At the r2SCAN+rVV10 level, C20H20F6O4PS8 in P-1 shows a PDOS(EF) of carbon 2p orbitals per eV per atom of C of 0.066, a PDOS(EF) of hydrogen 1s orbitals per eV per atom of H of 0.001, a PDOS(EF) of phosphorus 3p orbitals per eV per atom of P of 0.00, a PDOS(EF) of oxygen 2p orbitals per eV per atom of O of 0.048, a PDOS(EF) of sulfur 3p orbitals per eV per atom of S of 0.24 and a PDOS(EF) of fluorine 2p orbitals per eV per atom of F of 0.00.

According to HSE06 + spin-orbit coupling, free carriers (electrons) in SrBr2·H2O in Pnma has a maximum power factor divided by relaxation time at 900 K with a Seebeck coefficient magnitude of at least 100 μV/K of 13 ×10¹⁰ W/(m K² s).

At the r2SCAN+rVV10 level, a Pt (100) [Fm-3m]/AgBr (100) [Fm-3m] stack shows a shortest distance across the interface of 2.83 Å and an interface dipole potential of 0.33 eV.

At the DFT-r2SCAN level, Ti5Ta2FeCo2 in P4/mbm shows an electric field gradient (EFG) Vzz at cobalt nuclei of 7.50 ×10²¹ V/m², a Co-site field-gradient asymmetry parameter of 0.13, an abs(CQ) for Co of 76.1 MHz and a highest nuclear quadrupole resonance frequency of cobalt of 16.3 MHz.

According to r2SCAN with HSE06 band edges, a carbon-on-arsenic substitution (C_As) in chalcopyrite magnesium silicon arsenide in I-42d (remark: further charges may be stable) has an acceptor level (0/-1) above Ev of 0.19 eV and an acceptor level (0/-1) below Ec of 1.62 eV.

According to DFT-HSE06, CdPtTe2Cl2 in P-3m1 has a calculated energy gap of 1.1 eV.

At the HSE06 + spin-orbit coupling level, the Si–Si1−xGex (x = 0.5) heterointerface on Ge(001) shows a band offset CBM(Si0.5Ge0.5) − CBM(Si) of 0.435 eV, a band offset VBM(Si) − VBM(Si0.5Ge0.5) of -0.236 eV, a calculated energy gap of Si of 0.469 eV and a calculated energy gap of Si0.5Ge0.5 of 0.668 eV. Measurements on the interface of Si with Si0.5Ge0.5 find a conduction band offset of 165 meV (Si0.5Ge0.5's edge is the higher, film, strain-symmetrized pseudomorphic superlattice, approximate, temperature-dependent I-V transport) and a valence band offset of 360 meV (Si0.5Ge0.5's edge is the higher, film, strained, on unstrained Si (y = 0), error 60 meV, in situ x-ray photoemission).

At the G0W0 with spin-orbit coupling level, BeGa2SiAs4 in I-42m shows a calculated energy gap of 1.9 eV.

At the DFT-r2SCAN level, Sr2BiScO6 in P2_1/c shows a volume of 14 Å³ per atom.

At the DFT-r2SCAN level, BaCu2Ga in P6_3/mmc shows a visible light transmittance of a 10 nm film of 44 %, a width of the hyperbolic region of 0.00 eV and a ⟨ε2^inter⟩ (800–2500 nm) of 19.

According to DFT-HSE06, Ba3InO in R-3m has a near-Fermi-level density of states (DOS, window half-width ≈ 0.4 eV) of 0.690 states/eV per atom.

According to DFT-r2SCAN, the (010) surface of Pd3Be in Cmcm (ending in Pd over 2 Pd) has an E_surf of 1.5 J/m².

According to DFT-r2SCAN, Ca2AlSi2 in P4/mbm has a formation energy of -0.5 eV atom⁻¹.

At the r2SCAN+rVV10 level, Cd2ZrF8·6H2O in C2/c shows an rms displacement of O along the a axis at 298 K of 0.138 Å, a root mean square displacement (RMSD) of O along the crystallographic b axis at 298 K of 0.131 Å, an rms displacement of O along c at 298 K of 0.124 Å, an rms displacement of H along the a axis at 298 K of 0.179 Å, a root mean square displacement (RMSD) of H along the crystallographic b axis at 298 K of 0.178 Å and an rms displacement of H along c at 298 K of 0.168 Å.

According to DFT-r2SCAN, KSr5Mn6O18 in Cmcm (remark: the magnetic order is undecided) has a maximum on-site magnetic moment of 2.32 Bohr magnetons, a μ_0M_s of 0.00 T, an absolute spin polarisation at the Fermi level of 0.00 % and a ferromagnetic stabilization energy relative to the lowest competing magnetic order of -78.1 meV per magnetic atom.

According to r2SCAN+U, MnInCr2O6 in P1 has a maximum phonon frequency of 687 cm^-1, a highest zone-centre LO frequency of 685 cm^-1, a ⟨ωph⟩ of 382 cm^-1, an equivalent Debye temperature for the first phonon frequency moment of 732 K, a width of the largest phonon bandgap of 12 cm^-1 and a zero-point energy of 71.0 meV/atom.